Simulation summary

Task: estimate the r2SCAN+rVV10 result for C10H12N2O4S (P-1, #2).
Answer: unit cell volume 538.2 Å³ and number of formula units Z 2

Q: What does r²SCAN give for Au5Cu2Mn (Pbam, #55)?
A: The cell volume is 253.1 Å³ and the number of formula units Z is 2.

Q: What does GGA-PBEsol give for AlCoNiTi (P4mm, #99)?
A: The unit cell volume is 49.05 Å³ and the number of formula units Z is 1.

Q: What does GGA-PBEsol give for K4P2Zn (R-3m, #166)?
A: The cell volume V (hexagonal axes) is 699.4 Å³ and the number of formula units Z is 3.

Q: What does r2SCAN+rVV10 give for K2SiSe4 (C2/m)?
A: The unit-cell volume is 837.5 Å³ and the number of formula units Z is 4.

Task: estimate the PET-OMat-S (machine-learned potential) result for Hf4Mo3Nb4Ta (I4mm, #107).
Answer: unit cell volume 452.5 Å³, number of atoms in the cell 24 and volume per atom 18.85 Å³

Task: estimate the r2SCAN+U result for CaCr5La9O30Ti5 (P1, #1).
Answer: unit-cell volume (Z = 1) 602.5 Å³

Q: What does r²SCAN give for S8TlV5 (Cm, #8)?
A: The unit cell volume (28 atoms) is 513.0 Å³ and the volume per atom is 18.32 Å³.

Task: estimate the r2SCANh result for α-F2HK.
Answer: cell volume V (16 atoms) 211.0 Å³

Q: What does DFT-LDA give for Ag3Hg (Pm-3m, #221)?
A: The volume of the unit cell is 67.84 Å³ and the number of atoms in the cell is 4.

Task: estimate the r²SCAN result for GaLi4Zn (Cmcm, #63).
Answer: unit cell volume 359.8 Å³, number of formula units Z 4 and volume per atom 14.99 Å³

Task: estimate the r²SCAN result for CuAl4 (I4/mmm).
Answer: unit-cell volume (Z = 2) 148.1 Å³